DFT results

When monoclinic MgV6O15 in Cm is calculated with r2SCAN+U, the logarithmic derivative of the magnetic moment with respect to volume is 0.00 and the incompressibility K is 61.9 GPa.